Computed values

compound & space group & theory & remark & result \\
\hline
6H-CdI2 & P3m1 & r2SCAN+rVV10 and r2SCAN & signs depend on the cell's orientation & piezoelectric tensor component e$_{15}$ 0.02 C/m2; piezoelectric tensor component e$_{22}$ 0.00 C/m2; piezoelectric tensor component e$_{31}$ 0.00 C/m2; piezoelectric tensor component e$_{33}$ 0.01 C/m2 \\
tetragonal PbTeO$_{3}$ (lead(II) tellurite) & P4$_{1}$ & r2SCAN meta-GGA & signs depend on the cell's orientation & piezoelectric tensor component e$_{14}$ 0.05 C/m2; piezoelectric tensor component e$_{15}$ 0.39 C/m2; piezoelectric tensor component e$_{31}$ -0.55 C/m2; piezoelectric tensor component e$_{33}$ 0.16 C/m2 \\